When the (101̄) face of Fe₁₃Ge₂ [C2/m, #12] is calculated with DFT (r2SCAN), the E_surf is 2.3 J/m^2.

We ran DFT (r2SCAN) on AlCuPtSc [F4̄3m, #216] and found that its imaginary dielectric function ε_2 (interband only) at 3 eV is 7.9 and its imaginary dielectric function ε_2 (interband only) at 5 eV is 9.0.

We ran r2SCAN+rVV10 on Sr₃GeTe₄ [Pmn2₁, #31] and found that its shear modulus μ is 18.5 GPa, its E is 47.0 GPa, its Poisson ratio is 0.27, its density is 4.92 g/cc, its bulk modulus B is 33.8 GPa and its universal anisotropic index is 2.0.

When YAs3S6 [P21/m] is calculated with DFT (r2SCAN), the r²SCAN bandgap excluding SOC is 0.86 eV.

When defect zinc blende Si₃P₄ is calculated with DFT-PBEsol, the bulk modulus is 74 GPa.

We ran rVV10 on HgCdTe₂ [P2₁/c, #14] and found that its mean layer spacing is 6.639 angstrom.

When a neutral O vacancy in α-Al2O3 [R-3c] (O-rich) is calculated with DFT (r2SCAN), the formation energy without structural relaxation is 7.54 eV and the total magnetic moment change ΔM is 0.0 μB.

We ran hybrid DFT (HSE06) on Te substituting for B in AgBC4N4 [P-43m] (1 in 4) and found that its calculated widest DOS gap near the Fermi level E_F is 2.200 eV, its calculated energy of the lowest unoccupied state relative to the highest occupied state is 1.695 eV, its net spin magnetisation per cell is 1 μB and its largest single-site spin moment (m_max) is 0.215 μB.

We ran DFT (r2SCAN) on Y2NiSn4 [Amm2] and found that its reflectivity at 450 nm is 50 %, its reflectivity at 550 nm is 53 %, its reflectivity at 633 nm is 56 % and its reflectivity at 650 nm is 56 %.

When RuBaO₄F [P1̄, #2] is calculated with DFT (r2SCAN), the elastic stiffness C24 is 6.2 GPa, the elastic stiffness C25 is 2.2 GPa, the elastic stiffness C26 is -0.2 GPa, the elastic stiffness C34 is 0.6 GPa, the elastic stiffness C35 is -4.2 GPa and the elastic stiffness C36 is 3.6 GPa.

We ran r2SCAN with spin–orbit coupling on valence-band holes in chalcopyrite BeGeAs₂ (remark: The undoped crystal's own electrons and holes change the coefficient by 10 μV/K or more up to 10¹⁸ per cm³ at 900 K, and the second set's often at heavier doping and lower temperature too. Those values hang on the gap, and on giving electrons and holes the same relaxation time. r2SCAN usually makes a gap too narrow. HSE06 gives these bands a gap of 1.19 eV) and found that its highest power factor normalised by the relaxation time at room temperature is 7.8 ×10¹⁰ W/(m K² s), its highest power factor normalised by the relaxation time at 600 K is 28 ×10¹⁰ W/(m K² s) and its highest power factor normalised by the relaxation time at 900 K is 57 ×10¹⁰ W/(m K² s).

When Mg2RhPd [P4/mmm] is calculated with DFT (r2SCAN), the worst-axis resistivity scaling figure of merit ρ_0 × λ is 14.7 ×10⁻¹⁶ Ω m².

We ran hybrid DFT (HSE06) on a nearest-neighbor F(O)–N(O) pair in tetragonal GeO₂ (remark: F_O–N_O(+6) may not be converged; the host may rearrange around F_O–N_O(+6)) and found that its metastable E(6+/5+) - E_VBM is 0.06 eV and its metastable E_CBM - E(6+/5+) is 3.68 eV.

We ran SevenNet-l3i5 (machine-learned potential) on MgSrF₄ [I4₁/a, #88] and found that its modulus of rigidity (Hill average) is 13.57 GPa, its E_Hill is 37.83 GPa, its elastic stiffness coefficient c11 is 95.86 GPa, its elastic stiffness coefficient c12 is 56.65 GPa, its elastic stiffness coefficient c13 is 36.63 GPa and its elastic stiffness coefficient c33 is 85.77 GPa.

When YAlC [Cmcm] is calculated with HISS, the N(E) within ~0.2 eV of E_F is 0.085 states/eV per atom.

We ran DFT (r2SCAN) on Au₄CaAs [F4̄3m, #216] and found that its small-sphere absorption in water over the 400–700 nm range is 10 μm²/μm³ and its small-sphere absorption in water over the 700–1350 nm range is 5.2 μm²/μm³.